{"formula": "RbBiO3", "sg": "R-3", "xc": "HSE06", "calculated smallest direct gap [eV]": 2.68, "calculated band gap with SOC [eV]": 2.57, "calculated lowest direct energy gap with spin–orbit effects [eV]": 2.69}
{"formula": "LaPS3", "sg": "Pna21", "xc": "HSE06", "calculated smallest direct gap [eV]": 2.42}